DFT results

CaAlBr6 [Fm-3m]
functional: DFT (LDA)
volume: 35.5 Å³/atom

Cs$_2$PtBr$_2$F$_4$ [No. 139]
functional: r²SCAN+rVV10
hole effective mass in the ab plane: 3.0 mₑ
hole effective mass along [001]: 1.4 mₑ

Sc$_2$SnSiSe$_6$ [No. 146]
functional: r²SCAN+rVV10
volume: 25.4 Å³/atom

AgGa$_6$As$_9$ [No. 216]
functional: r²SCAN+rVV10
volume: 23.2 Å³/atom

Ni2CuIn [P4/mmm]
functional: SevenNet-l3i5 (machine-learned potential)
lowest optical-branch frequency at the BZ center (negative for an imaginary mode): 123.7 1/cm

InGa4N2As3 [R3m], at 1.5 GPa
functional: DFT-r2SCAN
volume: 18.6 Å³/atom

hexagonal La2O3 [P-3m1], F on O's site next to a vacancy of O
functional: PBE0
(3+/2+) triple donor level above the valence band: 3.92 eV
(2+/1+) double donor level above the valence band: 4.43 eV
(1+/1-) transition level above the valence band: 5.23 eV
(1-/2-) double acceptor level above the valence band: 5.31 eV

Sr4AlTaO8 [Cmmm]
functional: DFT-r2SCAN
bulk modulus K: 138 GPa